DFT results

formula, symmetry, case, method, remark, result
amorphous Hf64Sc36 oxide, -, -, r²SCAN+rVV10, a learned potential made the glass; this method failed its lab check; its conductivities tend to be low, "thermal conductivity (Allen-Feldman, 300 K) 0.881 W m-1 K-1; thermal diffusivity D at T = 300 K 0.346 mm²/s"
Ca5Pt2Sb, I4/mcm, -, r2SCAN meta-GGA, -, unscreened free-electron (Drude) plasma energy 2.25 eV; minimum unscreened plasma energy over polarizations 1.75 eV; lowest plasmon energy ħω_pl 11.09 eV; solar absorptance α_s (opaque) 56 %; T_vis of a 10 nm film 45 %; spectral extent of optical hyperbolicity 0.00 eV
Cl6 Na1 Os1, P4_2/m, -, r²SCAN+rVV10, -, maximum spin moment within an atomic sphere 1.63 Bohr magnetons; energy difference E_non-AM − E_AM between the most stable non-altermagnetic and altermagnetic orders -20 meV per magnetic atom
α-Mg2C3, -, +1% biaxial strain parallel to (001), HSE06 hybrid DFT, -, theoretical lowest direct band-gap energy E_dir 3.397 eV; hole effective mass (harmonic mean over directions) 1.157 m_0; strain energy E_s 1.601 meV per atom; average in-plane stress (tensile positive) 2.104 GPa
Ba1 Cu1 F7 Ni1, C2, -, r²SCAN+U, -, elastic modulus c46 1.0 GPa
Y4PdAl, F-43m, -, r2SCAN meta-GGA, -, transition temperature T_c calculated with μ* set to 0.10 1.7 K; transition temperature T_c calculated with μ* set to 0.16 0.55 K
Li3 O4 Ta1, P2/c, -, r2SCAN meta-GGA, -, mean Li on-site force constant 55 N/m; mean Ta on-site force constant 603 N/m; mean O on-site force constant 223 N/m
Mn1 O4 Ta1, C2/m, -, r²SCAN+U, -, energy above hull (E_hull) 23 meV per atom; crystal density 6.48 g cm⁻³; SOC-corrected formation energy -2.688 eV atom⁻¹
pseudowollastonite-type BaGeO3, C2/c, (100) slab, r2SCAN meta-GGA, -, E_surf 0.6 J m-2
Br6 Li3 Y1, C2, -, r²SCAN+rVV10, -, EFG tensor eigenvalue V_zz for Y 1.25 ×10²¹ V/m²; quadrupole asymmetry parameter for yttrium 0.42
NbMo5, C2/m, -, r2SCAN meta-GGA, -, elastic modulus c11 465 GPa; elastic modulus c12 151 GPa; elastic modulus c13 152 GPa; elastic modulus c22 398 GPa; elastic modulus c23 217 GPa; elastic modulus c33 403 GPa
defect chalcopyrite ZnGa2Se4, -, "Pr_Zn defect, in the growth regime where the defect forms most readily", r²SCAN with HSE06 band edges, -, "formation energy (charge +1, Fermi level at VBM) 0.49 eV; formation energy (charge 0, Fermi level at VBM) 2.95 eV; formation energy (charge -1, Fermi level at VBM) 5.20 eV"
Ge5SeS4, C2/m, electrons, HSE06 with spin–orbit coupling, -, Seebeck coefficient S at T = 600 K and doping concentration 1e+18 cm⁻³ 33 uV/K; Seebeck coefficient S at T = 600 K and doping concentration 1e+19 cm⁻³ -233 uV/K; Seebeck coefficient S at T = 600 K and doping concentration 1e+20 cm⁻³ -155 uV/K; Seebeck coefficient S at T = 600 K and doping concentration 1e+21 cm⁻³ -60 uV/K
Ca1 Ge2 Rh1 Y1, C2/m, -, r2SCAN meta-GGA, -, Ca 3d partial density of states at the Fermi level per eV per Ca atom 0.27; Y 4d partial density of states at the Fermi level per eV per Y atom 0.54; Rh 4d partial density of states at the Fermi level per eV per Rh atom 0.47; Ge 4s partial density of states at the Fermi level per eV per Ge atom 0.016; Ge 4p partial density of states at the Fermi level per eV per Ge atom 0.29
U4O8BrCl3, -, sheet, optB86b-vdW+U+SOC, doubtful: it includes the strain energy of another functional's geometry, ΔE_mix vs. isostructural 2D UO2Br and 2D UO2Cl -0.694 meV per atom
Ba1 Eu1 O6 Zr2, P4/mmm, -, r2SCAN meta-GGA, -, total magnetic moment per atom 0.7 μ_B/atom
Si0.64C0.1N0.18H0.08 glass (ρ = 2.535 g/cm³), -, -, r²SCAN+rVV10, a learned potential made the glass, dielectric constant (electronic part) 11.7; zero-frequency dielectric constant 14.8
Ag2 S6 Sc2 U1, C2/m, -, r2SCAN meta-GGA, -, maximum spin moment within an atomic sphere 1.89 Bohr magnetons
BaMo(PO4)2, P-3, -, r²SCAN+U, -, electron occupation of the 2p subshell per oxygen atom 5.0; VBM-referenced center of mass of the occupied O 2p partial DOS -3.82 eV
ordered K2Te0.5Se0.5, P4/mmm, -, r2SCAN meta-GGA, -, atomic volume 42 Å^3/atom
Br5 La4 Re1, C2/m, -, r²SCAN+rVV10, -, density of states at the Fermi level with spin-orbit coupling 0.35 per eV per atom
Mo2O5F2, P1, (001) surface, r²SCAN+U+rVV10, -, E_surf 0.2 J m-2
ordered GaAs0.875P0.125, F-43m, -, r²SCAN shifted to the HSE06 gap, -, direct optical absorption coefficient α at λ = 589 nm 3.6 per μm; theoretical maximum power conversion efficiency of a 0.5 μm thick solar cell from direct absorption 29.0 %
Ag1 Ce1 Na1 Se3, P2_1/m, -, r²SCAN+rVV10 shifted to the HSE06 gap, -, theoretical absorption onset energy minus bandgap 0.15 eV; photon energy at which the direct absorption coefficient reaches 10 μm⁻¹ 1.86 eV; direct optical absorption coefficient α at λ = 589 nm 18 per μm; theoretical maximum power conversion efficiency of a 0.5 μm thick solar cell from direct absorption 25.7 %
Ga1 In2 N3, P-3m1, under 20 GPa pressure, r2SCAN meta-GGA, -, change in cell volume -7.927 %
Au6 Ca2 Cu1, P-3m1, -, r2SCAN meta-GGA, -, Ca 3d partial density of states at the Fermi level per eV per Ca atom 0.32; Cu 3d partial density of states at the Fermi level per eV per Cu atom 0.13; Au 5d partial density of states at the Fermi level per eV per Au atom 0.12
Al12 Ba1 Cu6, R-3m, -, r2SCAN meta-GGA, -, EFG tensor eigenvalue V_zz for Ba -5.07 ×10²¹ V/m²; quadrupole asymmetry parameter for barium 0.00; absolute value of eQV_zz/h at the barium nucleus 28.9 MHz; frequency of the uppermost Ba NQR line 14.5 MHz; EFG tensor eigenvalue V_zz for Cu 1.12 ×10²¹ V/m²; quadrupole asymmetry parameter for copper 0.15
MnPdPtO6, P-31c, -, r2SCAN meta-GGA, -, total magnetic moment per atom 0.0 μ_B/atom
MgFeScO4, Imma, -, r²SCAN+U, -, root-mean-square displacement of Mg along one axis at 298 K 0.071 Å; root-mean-square displacement of Fe along one axis at 298 K 0.062 Å; root-mean-square displacement of Sc along one axis at 298 K 0.064 Å; root-mean-square displacement of O along one axis at 298 K 0.070 Å
Ti2Ni3Zn2, R-3m, -, r2SCAN meta-GGA, -, mean interband ε″ (800–2500 nm) 38
I4/mcm Hf2Ge(101)/Fm-3m PbSe(100) interface, -, -, r²SCAN+rVV10, -, minimum interfacial distance 2.54 Å
Ag3 Se2 Te1, C2/m, -, r²SCAN+rVV10, -, Ag 4d partial density of states at the Fermi level per eV per Ag atom 0.11; Te 5s partial density of states at the Fermi level per eV per Te atom 0.013; Te 5p partial density of states at the Fermi level per eV per Te atom 0.49; Se 4p partial density of states at the Fermi level per eV per Se atom 0.45